Calculated properties

tetragonal Sc₄HfN₄ (I4/m, no. 87)
functional: DFT (r2SCAN)
cell volume V (18 atoms): 230.6 Å³

rhombohedral CdCu₂Zn₂Se₅ (R3m, no. 160)
functional: DFT (PBEsol)
cell volume V (hexagonal axes, Z = 3): 665.9 Å³

orthorhombic PdSn₂ (Pnnm, no. 58)
functional: BEEF-vdW
cell volume V (Z = 2): 144.3 Å³

alpha-Zn2V2O7 (C2/c)
functional: r²SCAN0
cell volume V (44 atoms): 572.4 Å³

rhombohedral Sr₂SCl₂ (R-3m, no. 166)
functional: vdW-DF3-opt2
cell volume V (hexagonal axes, Z = 3): 439.8 Å³
volume per atom: 29.32 Å³

orthorhombic CdZn₄Se₄Te (Imm2, no. 44)
functional: DFT (PBEsol)
cell volume V: 489.6 Å³
number of formula units Z: 2
volume per atom: 24.48 Å³

monoclinic TaNO (C2/m, no. 12)
functional: MACE-MPA-0 (machine-learned potential)
cell volume V (Z = 8): 332.7 Å³

CaGaO2Br (C2/m)
functional: DFT (r2SCAN)
cell volume V: 340.8 Å³
number of formula units Z: 4

tetragonal Mg₆AgZn (I4/mmm, no. 139)
functional: LAK
cell volume V (Z = 2): 324.7 Å³

ε-FeSi-type nickel monosilicide
functional: DFT (r2SCAN)
cell volume V (8 atoms): 89.00 Å³

orthorhombic YPt₂Au₃ (Imm2, no. 44)
functional: HISS
cell volume V: 221.8 Å³
number of formula units Z: 2

tetragonal MnFePt₃Ni₃ (P4mm, no. 99)
functional: MACE-MPA-0 (machine-learned potential)
cell volume V (Z = 1): 107.3 Å³
volume per atom: 13.41 Å³

cubic La₃Au₃Bi₄ (I-43d, no. 220)
functional: r²SCAN+rVV10
cell volume V (40 atoms): 1104 Å³
volume per atom: 27.59 Å³

orthorhombic Cs₂KAgTe (Cmc2₁, no. 36)
functional: DFT (PBE)
cell volume V: 1076 Å³
number of atoms in the cell: 20
volume per atom: 53.80 Å³

Rh3Ir (Pm-3m)
functional: optB88-vdW
cell volume V (4 atoms): 56.73 Å³
volume per atom: 14.18 Å³

tetragonal HfZr₂AuN (P4/mmm, no. 123)
functional: DFT (r2SCAN)
cell volume V (Z = 1): 86.70 Å³

Ra2Ba3SrSe6 (Cm)
functional: DFT (r2SCAN)
cell volume V: 883.5 Å³
number of atoms in the cell: 24
volume per atom: 36.81 Å³

triclinic Zn₁₅RuO₁₆ (P1, no. 1)
functional: DFT (r2SCAN)
cell volume V (Z = 1): 383.7 Å³

hexagonal Y₃SiN₂ (P6₃/mmc, no. 194)
functional: r²SCAN+rVV10
cell volume V: 208.4 Å³
number of atoms in the cell: 12

tetragonal AuAl₈ (I4/mmm, no. 139)
functional: DFT (r2SCAN)
cell volume V (Z = 2): 286.5 Å³
volume per atom: 15.92 Å³

orthorhombic nickel niobate (Cmmm, no. 65)
functional: DFT (r2SCAN)
remark: not the ground state
cell volume V (36 atoms): 406.5 Å³

tetragonal Cs₂TaOCl₅ (I4mm, no. 107)
functional: DFT (PBEsol)
cell volume V: 526.6 Å³
number of formula units Z: 2

Hf3Ni2PtAl3 (P-62m)
functional: DFT (r2SCAN)
cell volume V: 290.2 Å³
number of atoms in the cell: 18
volume per atom: 16.12 Å³

Ba2InO3F (P4/nmm)
functional: r²SCAN+D3(BJ)
cell volume V: 240.5 Å³
number of atoms in the cell: 14
volume per atom: 17.18 Å³

anti-ReO3 copper(I) nitride
functional: hybrid DFT (HSE06)
cell volume V (Z = 1): 55.68 Å³

cubic BaSrGaTaO₆ (F-43m, no. 216)
functional: PBE0
cell volume V: 506.4 Å³
number of formula units Z: 4

orthorhombic CuBSe₂ (Pna2₁, no. 33)
functional: r²SCAN+rVV10
cell volume V: 268.2 Å³
number of formula units Z: 4
volume per atom: 16.76 Å³

scheelite-type hafnium germanate
functional: DFT (r2SCAN)
cell volume V: 246.1 Å³
number of formula units Z: 4
volume per atom: 10.26 Å³

GaAl2As3 (P3m1)
functional: GFN1-xTB (tight binding)
cell volume V: 134.6 Å³
number of atoms in the cell: 6

orthorhombic CoAg (Cmmm, no. 65)
functional: SevenNet-l3i5 (machine-learned potential)
cell volume V: 232.4 Å³
number of atoms in the cell: 16

epsilon-iron monosilicide
functional: WC
cell volume V (Z = 4): 86.14 Å³

Zn4STe3 (Amm2)
functional: PET-OMat-S (machine-learned potential)
cell volume V: 434.3 Å³
number of atoms in the cell: 16
volume per atom: 27.14 Å³